First-principles data

alpha-bismuth(I) iodide was studied in r²SCAN+rVV10, where its hole effective mass along the b axis equals 0.47 m_0, its effective hole mass parallel to a equals 0.47 m_0 and its hole effective mass mh* normal to the (001) plane equals 28 m_0.

CuAu₃Te₂ (R3̄m) was studied in r²SCAN+rVV10, where its mh* (ab plane) equals 0.61 m_0 and its hole eff. mass (c direction) equals 1.1 m_0.

Ba₂Pa(SH)S₄ (Cmc2₁) was studied in r²SCAN+rVV10, where its effective hole mass parallel to a equals 1.2 m_0, its hole eff. mass (c direction) equals 3.3 m_0 and its hole effective mass along the b axis equals 7.5 m_0.

Li₂BeSiSe₄ (I4̄) was studied in r²SCAN, where its mh* (ab plane) equals 0.89 m_0 and its hole eff. mass (c direction) equals 0.54 m_0.

Within r²SCAN, RaGdCuS₃ (Cmcm) is found to have an effective hole mass parallel to a of 0.62 m_0, a hole eff. mass (c direction) of 1.8 m_0 and a hole effective mass along the b axis of 2.8 m_0.

Within r²SCAN+rVV10, IrSe₂ (iridium(IV) selenide) (P1̄) is found to have a hole effective mass at 31° from the normal to the bc plane of 0.22 m_0, a hole effective mass at 17° from the normal to the ac plane of 1.3 m_0 and a mh* at 8° from [101̄] of 1.8 m_0.

C₆H₃FeN₂O₅ (C2/c) was studied in r²SCAN+rVV10, where its effective hole mass parallel to a equals 8.7 m_0 and its hole effective mass mh* normal to the (001) plane equals 37 m_0.

Sr₄CoO₆ (R3̄c) was studied in r²SCAN+U, where its mh* (ab plane) equals 2.8 m_0 and its hole eff. mass (c direction) equals 2.4 m_0.